First-principles data

CrPd5 in P-62m
functional: DFT (r2SCAN)
shear modulus of elasticity: 38.5 GPa
elastic modulus: 107 GPa
Poisson ratio (ν): 0.39
volumetric mass density: 10.9 g cm⁻³
hydrostatic bulk modulus: 170 GPa
AU: 0.86

CsK2Mn3(P2O7)2Cl in P2/c
functional: r2SCAN+U
shear modulus of elasticity: 27.6 GPa
elastic modulus: 68.5 GPa
Poisson ratio (ν): 0.24
volumetric mass density: 3.29 g cm⁻³
hydrostatic bulk modulus: 42.9 GPa
AU: 0.32

Ga5Al3As8 in Amm2
functional: DFT (r2SCAN)
volumetric mass density: 4.680 g cm⁻³
nearest-neighbor distance averaged over all atoms: 2.455 Å
a-axis length: 4.012 Å
b-axis length: 16.05 Å
c-axis lattice parameter: 11.34 Å
mean As-site bond distance (CN = 4): 2.456 Å

ScMo2AlC2 MAX phase
functional: DFT (r2SCAN)
remark: metallic, and in good metals electrons carry most of the heat
electronic thermal conductivity from the Wiedemann–Franz law at 300 K: 8.9 W m⁻¹ K⁻¹
ratio of bulk modulus to shear modulus: 2.25
longitudinal wave speed cL: 7.24 km s⁻¹
transverse wave speed cT: 3.82 km s⁻¹
average sound velocity: 4.27 km s⁻¹
Debye characteristic temperature: 545 K
minimum phonon thermal conductivity: 1.5 W m⁻¹ K⁻¹

K3GaSe3 in P21/c
functional: r2SCAN+rVV10
mean Bader basin volume V_Bader of K: 22.7 Å³
mean Bader basin volume V_Bader of Ga: 14.3 Å³
mean Bader basin volume V_Bader of Se: 43.3 Å³

ZrRuGa2 in P21/m
functional: DFT (r2SCAN)
ε′(633 nm): 3.9
imaginary part of the dielectric constant at a wavelength of 633 nm: 21

Y2MoCrSi2C in Cm
functional: DFT (r2SCAN)
single-crystal elastic constant C46: 11.3 GPa

YBiF6 in Fm-3m
functional: DFT (r2SCAN)
maximum phonon frequency: 572 cm^-1
mean vibrational frequency: 195 cm^-1
TD derived from the average phonon frequency: 374 K
largest gap in the vibrational density of states (VDOS): 87 cm^-1
zero-point energy: 36.3 meV per atom
specific heat capacity at constant volume cV (T = 298 K): 0.437 J g⁻¹ K⁻¹